Computed values

[r2SCAN+rVV10] CsCrP₂Se₃S₄ [C2]: separation of the two highest valence bands in the VBM spin channel = 0.14 eV
[r2SCAN+U] CoFeTa₄O₁₂ [Cmmm]: separation of the two highest valence bands in the VBM spin channel = 0.90 eV
[r2SCAN+U+rVV10] MnMoO₄ [I4̄]: separation of the two highest valence bands in the VBM spin channel = 0.05 eV
[r2SCAN+U] Ba₂InWO₆ [I4/mmm]: separation of the two highest valence bands in the VBM spin channel = 2.09 eV
[r2SCAN+U] CoGeAsO₆ [C2/c]: separation of the two highest valence bands in the VBM spin channel = 0.11 eV
[DFT-r2SCAN] Na₅CoO₂Te [P4/mmm]: separation of the two highest valence bands in the VBM spin channel = 0.00 eV
[r2SCAN+rVV10] RbGdTeSe [R3m]: separation of the two highest valence bands in the VBM spin channel = 0.00 eV
[r2SCAN+rVV10] Rb2Ho2PaSe6 [C2/m]: separation of the two highest valence bands in the VBM spin channel = 1.79 eV, energy distance to the opposite-spin VBM = 1.70 eV
[r2SCAN+U+rVV10] Rb₃CaMn₂Br₉ [P3̄m1]: separation of the two highest valence bands in the VBM spin channel = 0.00 eV
[DFT-r2SCAN] Li4PuO5 [I4/m]: separation of the two highest valence bands in the VBM spin channel = 0.76 eV
[DFT-r2SCAN] Li₄SnIrO₆ [C2]: separation of the two highest valence bands in the VBM spin channel = 0.23 eV
[r2SCAN+rVV10] Zn₂PuBr₈ [C2/m]: separation of the two highest valence bands in the VBM spin channel = 0.00 eV
[r2SCAN+U] MgCoCr₄O₈ [F4̄3m]: separation of the two highest valence bands in the VBM spin channel = 0.06 eV
[r2SCAN+rVV10] Rb₂CuPuBr₆ [C2/m]: separation of the two highest valence bands in the VBM spin channel = 0.21 eV
[r2SCAN+U] BaMgVF₇ [P2₁/c]: separation of the two highest valence bands in the VBM spin channel = 0.00 eV, energy distance to the opposite-spin VBM = 2.76 eV
[DFT-r2SCAN] BaSmCuO₂(BO₃) [P4bm]: separation of the two highest valence bands in the VBM spin channel = 0.96 eV
[r2SCAN+rVV10] Rb3Ce2ScS6 [C2/m]: separation of the two highest valence bands in the VBM spin channel = 0.00 eV, energy distance to the opposite-spin VBM = 2.01 eV
[r2SCAN+U+rVV10] RbSrCo₂Br₈ [P1̄]: separation of the two highest valence bands in the VBM spin channel = 0.01 eV
[DFT-r2SCAN] CaRu(PO₄)₂ [C2/m]: separation of the two highest valence bands in the VBM spin channel = 0.46 eV
[DFT-r2SCAN] Y4Cu6MnS10 [P-1]: separation of the two highest valence bands in the VBM spin channel = 0.01 eV
[DFT-r2SCAN] CaCe₂Se₂F₄ [I4/mmm]: separation of the two highest valence bands in the VBM spin channel = 1.14 eV
[r2SCAN+U] Ba₂CoTeO₆ [Fm3̄m]: separation of the two highest valence bands in the VBM spin channel = 0.07 eV
[DFT-r2SCAN] CaPtF₅ [C2/c]: separation of the two highest valence bands in the VBM spin channel = 0.97 eV
[DFT-r2SCAN] TlRu(HF₂)F₄ [P1]: separation of the two highest valence bands in the VBM spin channel = 0.65 eV